Computed values

1. Sr<sub>4</sub>GeTe<sub>2</sub> (Pbam, no. 55): r²SCAN+rVV10 cell volume V 534.1 Å³, number of atoms in the cell 14
2. SrLaNi2S6 (Fm-3m, no. 225): PET-OMat-S (machine-learned potential) cell volume V (40 atoms) 760.1 Å³
3. C<sub>8</sub>H<sub>6</sub>F<sub>8</sub>N<sub>4</sub>O<sub>8</sub> (P2<sub>1</sub>/c, no. 14): r²SCAN+rVV10 cell volume V 674.6 Å³, number of formula units Z 2
4. Sr2HfGeO6 (Fm-3m): r2SCAN cell volume V 493.1 Å³, number of atoms in the cell 40
5. TiVNb<sub>2</sub>N<sub>2</sub> (Imm2, no. 44): HSE06 cell volume V (12 atoms) 151.9 Å³, volume per atom 12.66 Å³
6. Mn<sub>2</sub>GaGe (P4/mmm, no. 123): r2SCAN cell volume V (4 atoms) 59.20 Å³
7. TiNb5C5 (Cm): r2SCAN cell volume V (22 atoms) 264.9 Å³
8. K5NaLiAl3Ge2O12 (P1): r2SCAN cell volume V (Z = 1) 343.7 Å³, volume per atom 14.32 Å³
9. GaB<sub>2</sub>N<sub>2</sub>P (I-4m2, no. 119): LDA cell volume V (12 atoms) 112.2 Å³
10. InGa<sub>3</sub>Se<sub>4</sub> (Cm, no. 8): PET-OMAD-S+D3(BJ) (machine-learned potential) cell volume V 383.7 Å³, number of formula units Z 2
11. In<sub>3</sub>AlP<sub>4</sub> (I-42m, no. 121): PBE cell volume V 807.9 Å³, number of atoms in the cell 32
12. Ba<sub>3</sub>Nb<sub>5</sub>O<sub>14</sub>N (P2, no. 3): r²SCANh cell volume V (46 atoms) 647.2 Å³
13. HfTiVN<sub>3</sub> (Imm2, no. 44): PET-OMat-S (machine-learned potential) cell volume V 122.5 Å³, number of atoms in the cell 12
14. Cd<sub>5</sub>OS<sub>4</sub> (I-4m2, no. 119): HSE06 cell volume V (Z = 2) 465.2 Å³
15. In<sub>2</sub>GaP<sub>3</sub> (I-4m2, no. 119): r2SCAN cell volume V 285.8 Å³, number of atoms in the cell 12
16. fcc iron: PBEsol (remark: not the ground state; doubtful) cell volume V 39.37 Å³, number of atoms in the cell 4
17. delafossite silver indium oxide: PBE cell volume V (hexagonal axes, Z = 3) 184.1 Å³
18. InTi4N5 (C2/m): r2SCAN cell volume V (Z = 12) 1352 Å³
19. BST50 (Fm-3m, no. 225): MS2 cell volume V (40 atoms) 496.6 Å³
20. PbGeSi<sub>3</sub> (R3m, no. 160): PET-OMat-S (machine-learned potential) cell volume V (hexagonal axes, 30 atoms) 746.2 Å³
21. orthorhombic CaNbO<sub>3</sub>: r2SCAN cell volume V (20 atoms) 244.5 Å³, volume per atom 12.23 Å³
22. HgZn4Te5 (I-4m2): r²SCAN-L cell volume V 601.5 Å³, number of atoms in the cell 20
23. Ga<sub>31</sub>SbO<sub>48</sub> (P1, no. 1): r²SCANh cell volume V 755.2 Å³, number of atoms in the cell 80, volume per atom 9.440 Å³
24. NiAgIn<sub>4</sub> (P4/mmm, no. 123): r²SCAN+rVV10 cell volume V (6 atoms) 127.5 Å³, volume per atom 21.25 Å³
25. KNCO (R3m, no. 160): HSE06 cell volume V (hexagonal axes) 244.9 Å³, number of atoms in the cell 12
26. WMoSe4 (Cm): HSE06+D3 cell volume V 243.0 Å³, number of formula units Z 2, volume per atom 20.25 Å³
27. BaSrMn2O6 (P4/mmm): PBEsol (remark: not the ground state) cell volume V (10 atoms) 113.7 Å³
28. In<sub>3</sub>AlP<sub>3</sub>As (P3m1, no. 156): r²SCAN+D4 cell volume V (8 atoms) 197.9 Å³
29. CaB4O7 (Pmn21): HSE06 cell volume V (24 atoms) 193.9 Å³
30. NbP (I41md): PBEsol cell volume V (8 atoms) 124.4 Å³
31. Nb<sub>6</sub>Zn<sub>2</sub>MgIn<sub>3</sub> (I4mm, no. 107): PET-OMat-S (machine-learned potential) cell volume V 442.9 Å³, number of formula units Z 2
32. Sc4YBN6 (P3m1, no. 156): PBEsol cell volume V (Z = 1) 162.0 Å³